{"formula": "CsTi2OTe2", "sg": "P4/mmm", "xc": "r2SCAN+rVV10", "formation energy from the elements [eV/atom]": -1.72}
{"formula": "Sc2Zr2O7", "sg": "Fd-3m", "xc": "r2SCAN", "formation energy from the elements [eV/atom]": -3.55}
{"formula": "ZnVAsO6", "sg": "P-31c", "xc": "r2SCAN", "formation energy from the elements [eV/atom]": -1.79}
{"formula": "Ta-Pd compound TaPd", "sg": "P4/nmm", "xc": "r2SCAN", "formation energy from the elements [eV/atom]": -0.38}